Calculated properties

According to SOGGA11, Pb₈S₅Se₃ in Cm, no. 8 (ordered Cm structure with 42% unlike-atom pairs) (remark: doubtful: the gap is so narrow that the bands may be crossed or inverted) has a calculated lowest direct band-gap energy E_dir of 0.130 eV. According to r2SCAN, HgZn₂Te₃ in P1, no. 1 ([001] axis strained uniaxially by +1.2%) has a calculated lowest direct band-gap energy E_dir of 0.628 eV. According to HSE06, Cd₂CaAsSb in P3m1, no. 156 has a calculated lowest direct band-gap energy E_dir of 0.453 eV. At the HSE06 level, RuBa₂N₂ in I4/mmm, no. 139 shows a calculated lowest direct band-gap energy E_dir of 0.345 eV. According to HSEsol, HfBa₂OS₃ in Immm, no. 71 has a calculated lowest direct band-gap energy E_dir of 2.518 eV. At the HSEsol level, C3H12GaN in R3m (at 4 GPa) shows a calculated lowest direct band-gap energy E_dir of 6.748 eV. According to B3LYP, LaFCl₂ in R3m, no. 160 ([1-100] axis strained uniaxially by +1%) has a calculated lowest direct band-gap energy E_dir of 6.559 eV. At the DD-r2SCANH level, Cd3In2GaP3Se3 in Cm (+1.6% biaxial strain in the (010) plane, other dimensions held) shows a calculated lowest direct band-gap energy E_dir of 1.392 eV.